Crystal  Space group  Theory  Result
As2O3  P-421c  PET-OMat-S+D3(BJ) (machine-learned potential)  unit-cell volume 318.6 Å³; number of atoms in the cell 20
CaFePdSi2  I-4m2, tetragonal  r2SCAN  unit-cell volume 162.0 Å³; number of formula units Z 2
SnHg3STe3  Pmm2, orthorhombic  r2SCAN  unit-cell volume (Z = 1) 221.3 Å³
NaClO4 (sodium perchlorate)  I-42m, tetragonal  r2SCAN  unit-cell volume (Z = 2) 157.1 Å³; volume per atom 13.09 Å³